crystal & symmetry & method & result \\
\hline
Tl₂CaHfO₆ & No. 146 & r²SCAN & absolute value of the nuclear quadrupole coupling constant of hafnium 577 MHz; highest pure quadrupole resonance frequency of hafnium 124 MHz \\
Lu₃TaO₇ & No. 20 & r²SCAN & electron effective mass along the c axis 0.89 m₀; effective electron mass in the b direction 2.9 m₀; electron effective mass along a 4.0 m₀ \\